Calculated properties

[r2SCAN+rVV10] P63/m Si3N4(11-20) on P212121 BaGeO3(001): work of separation = 2.00 J/m², shortest distance across = 1.67 Å, interface dipole = 2.51 eV
[r2SCAN+rVV10] cubic GeTe(100) on a CaIn₂P₂(101̄0) substrate: work of separation = 0.46 J/m², shortest distance across = 2.95 Å, interface dipole = 0.42 eV
[r2SCAN+rVV10] AuBr(001) on a tetragonal BaTiO₃(100) substrate: work of separation = 0.444 J/m², shortest distance across = 2.85 Å, interface dipole = 1.44 eV
[r2SCAN+rVV10] Li(110) on a NbB(010) substrate: work of separation = 2.11 J/m², shortest distance across = 2.38 Å, contact potential = -0.857 eV
[r2SCAN+rVV10] K(110) on a RuAl(110) substrate: work of separation = 1.20 J/m², shortest distance across = 2.98 Å, contact potential = -2.37 eV
[r2SCAN+rVV10] F-43m GaSb(110) on Pmmn CrSBr(001): work of separation = 0.19 J/m², shortest distance across = 3.80 Å, interface dipole = -0.93 eV
[r2SCAN+rVV10] PtSi(101) on a PtO₂(010) substrate (remark: this method failed a lab check: work of separation): work of separation = 2.97 J/m²
[r2SCAN+rVV10] TmAu(110) on a CsBr(110) substrate (remark: this method failed a lab check: work of separation): work of separation = 0.50 J/m²
[r2SCAN+rVV10] CrSb(0001) on a Co₂B(110) substrate: work of separation = 4.53 J/m², shortest distance across = 2.45 Å, contact potential = -1.35 eV
[r2SCAN+rVV10] P63/mmc AuSn(10-10) on P21/c La2SiO5(010) (remark: this method failed a lab check: work of separation): work of separation = 0.673 J/m²
[r2SCAN+rVV10] hexagonal NbN(101̄1) on a BaMoO₄(101) substrate (remark: this method failed a lab check: work of separation): work of separation = 2.17 J/m²
[r2SCAN+rVV10] La₂Hf₂O₇(110) on a cubic CdSe(110) substrate: work of separation = 0.472 J/m², shortest distance across = 2.15 Å, interface dipole = -0.807 eV
[r2SCAN+rVV10] NiAl(110)/graphite-structured C(0001) stack (remark: this method failed its lab check): work of separation = 0.37 J/m², work of adhesion (at most twice the metal's surface energy) = 0.37 J/m², contact angle = 144 degrees
[r2SCAN+rVV10] PbTi₃O₇(001) on a hexagonal MoS₂(0001) substrate: work of separation = 0.309 J/m², shortest distance across = 3.09 Å, interface dipole = -0.180 eV
[r2SCAN+rVV10] two-layer Ni₂PTe₂ slab (remark: this method failed a lab check: work of separation): work of separation = 0.365 J/m²
[r2SCAN+rVV10] Ta₂B(001) on an Al(100) substrate: work of separation = 3.93 J/m², shortest distance across = 2.70 Å, contact potential = 0.784 eV
[r2SCAN+rVV10] CoAl(100) on a HfN(100) substrate: work of separation = 4.10 J/m², shortest distance across = 1.99 Å, contact potential = 2.08 eV
[r2SCAN+rVV10] Ag(001)/Ti-terminated Ti₃SiC₂(0001) stack: work of separation = 3.05 J/m², work of adhesion (at most twice the metal's surface energy) = 2.59 J/m², contact angle = 0 degrees, spacing = 2.31 Å
[r2SCAN+rVV10] Al(111) on a Ca₃BiN(110) substrate, coincidence cell 2 (remark: this method failed a lab check: work of separation): work of separation = 0.771 J/m²
[r2SCAN+rVV10] Cu₂GeTe₃(010) on a MgSiAs₂(100) substrate (remark: this method failed a lab check: work of separation): work of separation = 0.76 J/m²
[r2SCAN+rVV10] MgGeAs₂(110) on an AgInS₂(110) substrate: work of separation = 1.40 J/m², shortest distance across = 2.31 Å, interface dipole = -0.35 eV
[r2SCAN+rVV10] Ir₂P(110) on an AlGaN₂(100) [wurtzite (11-20)] substrate (remark: this method failed a lab check: work of separation): work of separation = 2.45 J/m²
[r2SCAN+rVV10] cubic CdS(110) on a Rb₂Se(110) substrate: work of separation = 0.673 J/m², shortest distance across = 2.64 Å, interface dipole = 2.23 eV
[r2SCAN+rVV10] LiI(100) on an ErNiSb(110) substrate: work of separation = 0.888 J/m², shortest distance across = 2.64 Å, interface dipole = -1.58 eV